calcium iridium phosphide CaIrP (I4_1md) by DFT (r2SCAN) -> colour CIELAB (L*) 74, colour CIELAB (a*) 1, colour CIELAB (b*) -2, colour CIELAB (C*) 2
orthorhombic YF3(010)/orthorhombic CsO(011) heterostructure by r2SCAN+rVV10 with HSE06 band edges -> valence offset (film less substrate) -8.03 eV, conduction offset (film less substrate) -0.94 eV
Cs2VTe2Se (C2/m) by r2SCAN+rVV10 shifted to the HSE06 gap -> computed onset above band gap 0.13 eV, onset of direct absorption at 10 per μm 2.33 eV, direct absorption at 589 nm 0.12 per μm, efficiency of an ideal solar cell 0.5 μm thick by direct absorption 18.7 %
CuAu-ordered Ga2AsP (P-4m2), Mn on Ga's site by r2SCAN with HSE06 band edges -> zero phonon line (electron capture at charge 0) 1.41 eV, relaxation energy (electron capture at charge 0) 0.17 eV, mean phonon energy (electron capture at charge 0) 28 meV, emission peak if radiative (electron capture at charge 0) 1.24 eV
BaAu (Fm-3m) by DFT (r2SCAN) -> reflectance (450 nm) 82 %, reflectance (550 nm) 97 %, reflectance (633 nm) 78 %, reflectance (650 nm) 75 %
zinc beryllium oxide Zn4BeO5 (P2_1) by DFT (r2SCAN) -> computed band gap 2.05 eV
cobalt nickel germanide Co2NiGe2 (Pmma), (210) face, no spin by DFT-PBEsol -> surface energy 2.14 J/m2
GaAlAsP (R3m) by hybrid DFT (HSE06) -> computed band gap 1.94 eV
MgB2C2 (Cmce), B 1s, reference: ZrB2, in space group 191 by DFT (r2SCAN) -> binding energy from the valence band top 187.04 eV, binding energy shift -0.86 eV, initial state part of the shift -1.79 eV, screening part of the shift 0.92 eV
Hf4Ni (Ibam) by PET-OMat-S (machine-learned potential) -> lowest optical phonon at the zone centre (negative if imaginary) 13.11 cm⁻¹
K2MoS4 (Pnma) by r2SCAN+rVV10 -> net moment 0.00 μB/atom
cesium thallium lead bromide Cs2TlPbBr6 (P2_1/c) by r2SCAN+rVV10 -> electrons per atom (filled shells, Cs 5p) 6.0, band centre from the Fermi level (filled shells, Cs 5p) -7.72 eV, electrons per atom (filled shells, Tl 6s) 1.6, band centre from the Fermi level (filled shells, Tl 6s) -4.63 eV, electrons per atom (filled shells, Tl 6p) 1.2, electrons per atom (filled shells, Pb 6s) 1.9
CaAl2Se2S2 (Fddd) by r2SCAN+U, at the ground state's structure -> estimated depth of Ce³⁺'s 5d level below the conduction band 1.39 eV
silver gold gallium telluride Ag3AuGa4Te8 (P222_1) by r2SCAN+rVV10 -> shear modulus 18 GPa, Young's modulus 49 GPa
yttrium scandium silicide YScSi (P4/nmm) by DFT-PBEsol -> density of states within about 0.2 eV of the Fermi level 1.224 states/eV per atom, shear modulus (Hill average) 51.92 GPa, Young's modulus (Hill average) 128.2 GPa, elastic constant C11 124.4 GPa, elastic constant C12 62.38 GPa, elastic constant C13 42.43 GPa
strontium lead vanadium oxide SrPbV2O8 (P-3) by PET-MAD-S 1.6+D3(BJ) (machine-learned potential) -> lowest optical phonon at the zone centre (negative if imaginary) -47.80 cm⁻¹
rubidium copper iodide RbCu2I3 (Cmcm) by r2SCAN+rVV10 -> electron density of states mass 0.27 m_e, effective density of conduction states at 300 K 3.6e+18 per cm³, distance to the next conduction band 0.35 eV, hole mass 6.7 m_e, hole density of states mass 6.1 m_e, effective density of valence states at 300 K 3.8e+20 per cm³
rubidium copper thorium selenide Rb2Cu2ThSe4 (C2/m) by r2SCAN+rVV10 -> mean Bader basin volume (Rb) 27.7 Å³, mean Bader basin volume (Cu) 14.7 Å³, mean Bader basin volume (Th) 21.4 Å³, mean Bader basin volume (Se) 33.3 Å³
scandium rhodium phosphide Sc3Rh4P4 (Immm) by DFT (r2SCAN) -> wavelength (dip in reflectance) 700 nm, reflectance (dip in reflectance) 44 %
ZnInPS (R3m) by DFT-PBEsol (remark: doubtful) -> static permittivity 12.1
praseodymium rhenium silicide PrRe4Si2 (Cmmm) by DFT (r2SCAN) -> elastic constant (C11) 346 GPa, elastic constant (C12) 128 GPa, elastic constant (C13) 72.1 GPa, elastic constant (C22) 274 GPa, elastic constant (C23) 131 GPa, elastic constant (C33) 314 GPa
LaSi3N5 (P212121), (100) surface, ending in La (out of La2Si6) over N (out of 3 N), N, 2 N (out of 3 N), N, LaSi6 (out of La2Si6) and N, from the bulk band edges by hybrid DFT (HSE06) -> surface electron affinity 0.24 eV
Zr3CN2 (Immm), neutral carbon-site vacancy, C-rich by DFT (r2SCAN) -> defect formation energy 1.94 eV
Mg4Pt2GeSi (P-6m2) by DFT (r2SCAN) -> absorption of a small sphere in water (400 to 700 nm) 14 μm²/μm³, absorption of a small sphere in water (700 to 1350 nm) 4.9 μm²/μm³
Ti-V-Ni-Zn compound Ti3VNiZn (Imm2) by BEEF-vdW -> density of states within about 0.4 eV of the Fermi level 1.072 states/eV per atom
Ba2Ir0.267Sn0.733O4 (I4/mmm), random alloy by DFT (r2SCAN) -> mean nearest neighbour distances (Ir–O) 2.04 Å, mean nearest neighbour distances (Sn–O) 2.07 Å
Eu2RhH6 (Fm-3m) by DFT (r2SCAN) -> energy of formation -0.64 eV/atom
BZO (I4/mcm), nickel at the zirconium position, in the growth that favours it most by r2SCAN with HSE06 band edges (remark: further charges may be stable) -> formation energy with Fermi level at valence band top (charge +2) -0.01 eV, formation energy with Fermi level at valence band top (charge +1) 1.61 eV, formation energy with Fermi level at valence band top (charge 0) 1.67 eV, formation energy with Fermi level at valence band top (charge -1) 3.38 eV, formation energy with Fermi level at valence band top (charge -2) 5.03 eV, formation energy with Fermi level at valence band top (charge -3) 10.35 eV
FeRh2Zn (P4/mmm) by DFT (r2SCAN) -> energy of formation -0.40 eV/atom
copper zirconium telluride Cu2ZrTe3 (P2_1/m) by hybrid DFT (HSE06) -> computed layer band gap 0.50 eV
Hg4ZnSe2Te3 (R3m) by PET-OMat-S+D3(BJ) (machine-learned potential) -> lowest optical phonon at the zone centre (negative if imaginary) 16.35 cm⁻¹
nickel trialuminide (Cmcm) by DFT (r2SCAN) -> colour CIELAB (L*) 82, colour CIELAB (a*) 4, colour CIELAB (b*) -1, colour CIELAB (C*) 4